DFT results

At the r2SCAN meta-GGA level, trigonal BaLaCu<sub>2</sub>Ge<sub>2</sub> (P-3m1) shows a permittivity at 633 nm (ε1) of -2.7 and a permittivity at 633 nm (ε2) of 8.3. According to r2SCAN meta-GGA, Sr2AgGe2Si (Fmmm) has a permittivity at 633 nm (ε1) of 13 and a permittivity at 633 nm (ε2) of 15. At the r2SCAN meta-GGA level, rock-salt MnN shows a permittivity at 633 nm (ε1) of -8.0 and a permittivity at 633 nm (ε2) of 10. At the r2SCAN+rVV10 level, hexagonal NaTi<sub>3</sub>Bi<sub>5</sub> (P6/mmm) shows a permittivity at 633 nm (ε1) of 6.3 and a permittivity at 633 nm (ε2) of 12.